Simulation summary

[DFT-r2SCAN] BaCoGa6 (P4/mmm): bulk elastic modulus = 67 GPa